Within r2SCAN with spin–orbit coupling, CuSbAs2 [I-42d] (remark: The undoped crystal's own electrons and holes change the coefficient by 10 μV/K or more up to 10²⁰ per cm³ at 300 K, up to 10²⁰ at 600 K and up to 10²¹ at 900 K, and the second set's often at heavier doping and lower temperature too. Those values hang on the overlap, and on giving electrons and holes the same relaxation time. r2SCAN can close a real gap. HSE06 gives these bands no gap) is found to have a ratio of electrical conductivity to relaxation time at room temperature without doping of 35 ×10¹⁸ per Ω m s, a ratio of electrical conductivity to relaxation time at 600 K without doping of 42 ×10¹⁸ per Ω m s and a ratio of electrical conductivity to relaxation time at 900 K without doping of 51 ×10¹⁸ per Ω m s. Within r2SCAN with spin–orbit coupling, Na3NpO4(OH)2 [Fdd2] (remark: The undoped crystal's own electrons and holes change the coefficient by 10 μV/K or more up to 10¹⁸ per cm³ at 900 K, and the second set's often at heavier doping and lower temperature too. Those values hang on the gap, and on giving electrons and holes the same relaxation time. r2SCAN usually makes a gap too narrow. HSE06 gives these bands a gap of 3.14 eV; The holes are so heavy that they may hop rather than move in bands, which the calculation assumes) is found to have an undoped electrical conductivity over relaxation time along the a axis at 900 K of 0.00096 ×10¹⁸ per Ω m s, a conductivity-to-relaxation-time ratio (undoped, b direction, 900 K) of 0.0014 ×10¹⁸ per Ω m s and a conductivity-to-relaxation-time ratio (undoped, c direction, 900 K) of 0.00046 ×10¹⁸ per Ω m s. Within HSE06 with spin–orbit coupling, BaPdAs2 [Cmcm] is found to have a ratio of electrical conductivity to relaxation time at room temperature without doping of 280 ×10¹⁸ per Ω m s, a ratio of electrical conductivity to relaxation time at 600 K without doping of 280 ×10¹⁸ per Ω m s and a ratio of electrical conductivity to relaxation time at 900 K without doping of 280 ×10¹⁸ per Ω m s. Within r2SCAN with spin–orbit coupling, Hg4Se3S [Pmn2_1] (remark: The undoped crystal's own electrons and holes change the coefficient by 10 μV/K or more up to 10¹⁹ per cm³ at 300 K, up to 10²⁰ at 600 K and up to 10²⁰ at 900 K, and the second set's often at heavier doping and lower temperature too. Those values, of which some even have their sign reversed, hang on the gap, and on giving electrons and holes the same relaxation time. r2SCAN usually makes a gap too narrow. HSE06 gives these bands a gap of 0.01 eV) is found to have a ratio of electrical conductivity to relaxation time at room temperature without doping of 0.77 ×10¹⁸ per Ω m s, a ratio of electrical conductivity to relaxation time at 600 K without doping of 2.1 ×10¹⁸ per Ω m s and a ratio of electrical conductivity to relaxation time at 900 K without doping of 3.7 ×10¹⁸ per Ω m s. Within r2SCAN with spin–orbit coupling, spinel HgAl2Se4 (remark: The undoped crystal's own electrons and holes change the coefficient by 10 μV/K or more up to 10¹⁸ per cm³ at 900 K, and the second set's often at heavier doping and lower temperature too. Those values hang on the gap, and on giving electrons and holes the same relaxation time. r2SCAN usually makes a gap too narrow. HSE06 gives these bands a gap of 1.27 eV) is found to have a ratio of electrical conductivity to relaxation time at 600 K without doping of 0.0020 ×10¹⁸ per Ω m s and a ratio of electrical conductivity to relaxation time at 900 K without doping of 0.054 ×10¹⁸ per Ω m s. Within HSE06 with spin–orbit coupling, Nb2NiRuSn2 [I-42d] is found to have a ratio of electrical conductivity to relaxation time at room temperature without doping of 2e-05 ×10¹⁸ per Ω m s, a ratio of electrical conductivity to relaxation time at 600 K without doping of 0.018 ×10¹⁸ per Ω m s and a ratio of electrical conductivity to relaxation time at 900 K without doping of 0.25 ×10¹⁸ per Ω m s. Within r2SCAN with spin–orbit coupling, 2H-MoSeS [P63mc] (remark: The undoped crystal's own electrons and holes change the coefficient by 10 μV/K or more up to 10¹⁸ per cm³ at 900 K, and the second set's often at heavier doping and lower temperature too. Those values hang on the gap, and on giving electrons and holes the same relaxation time. r2SCAN usually makes a gap too narrow. HSE06 gives these bands a gap of 1.35 eV) is found to have an undoped electrical conductivity over relaxation time along the a axis at 600 K of 0.0010 ×10¹⁸ per Ω m s, an undoped electrical conductivity over relaxation time along the a axis at 900 K of 0.041 ×10¹⁸ per Ω m s, a conductivity-to-relaxation-time ratio (undoped, c direction, 600 K) of 0.00088 ×10¹⁸ per Ω m s and a conductivity-to-relaxation-time ratio (undoped, c direction, 900 K) of 0.033 ×10¹⁸ per Ω m s. Ge2Sb2Te5 [Cm] was studied in HSE06 with spin–orbit coupling, where its undoped electrical conductivity normalised by relaxation time τ (third principal axis, 300 K) equals 2.3 ×10¹⁸ per Ω m s, its undoped electrical conductivity normalised by relaxation time τ (third principal axis, 600 K) equals 3.9 ×10¹⁸ per Ω m s and its undoped electrical conductivity normalised by relaxation time τ (third principal axis, 900 K) equals 6.2 ×10¹⁸ per Ω m s. MgGa2Te4 [I-4] was studied in HSE06 with spin–orbit coupling, where its undoped electrical conductivity over relaxation time along the a axis at 900 K equals 4.7e-05 ×10¹⁸ per Ω m s and its conductivity-to-relaxation-time ratio (undoped, c direction, 900 K) equals 4.6e-05 ×10¹⁸ per Ω m s. KYTe2 [R-3m] was studied in HSE06 with spin–orbit coupling, where its undoped electrical conductivity over relaxation time along the a axis at 900 K equals 0.00036 ×10¹⁸ per Ω m s and its conductivity-to-relaxation-time ratio (undoped, c direction, 900 K) equals 0.00010 ×10¹⁸ per Ω m s. Within r2SCAN with spin–orbit coupling, K2Mg5Sn3 [I4/mmm] (remark: The undoped crystal's own electrons and holes change the coefficient by 10 μV/K or more up to 10²¹ per cm³ at 300 K, up to 10²¹ at 600 K and up to 10²¹ at 900 K, and the second set's often at heavier doping and lower temperature too. Those values, of which some even have their sign reversed, hang on the overlap, and on giving electrons and holes the same relaxation time. r2SCAN can close a real gap. HSE06 gives these bands no gap) is found to have a ratio of electrical conductivity to relaxation time at room temperature without doping of 25 ×10¹⁸ per Ω m s, a ratio of electrical conductivity to relaxation time at 600 K without doping of 34 ×10¹⁸ per Ω m s and a ratio of electrical conductivity to relaxation time at 900 K without doping of 44 ×10¹⁸ per Ω m s. Within HSE06 with spin–orbit coupling, BiCuO2 [P21/m] is found to have a ratio of electrical conductivity to relaxation time at 900 K without doping of 0.00020 ×10¹⁸ per Ω m s.